Simulation summary

Crystal, Symmetry, Method, "ρ(300 K) for 8 nm × 8 nm wire (r2SCAN, SOC-corrected where applicable) [μΩ-cm]", "τ_Drude (300 K, r2SCAN, SOC-corrected where applicable) [fs]", "r2SCAN Ziman electron-phonon resistivity at 77 K, SOC-corrected where applicable [μΩ-cm]", "Drude plasma frequency from r2SCAN, SOC-corrected where applicable [eV]", Temperature coefficient of resistivity (TCR) due to electron-phonon scattering at 300 K [% per K], "Resistivity along the most resistive direction divided by that along the least resistive (r²SCAN, any spin-orbit correction included)"
Zr4N, Cmce, DFT (r2SCAN), 76.6, 15.7, 7.63, 2.44, 0.372, 1.24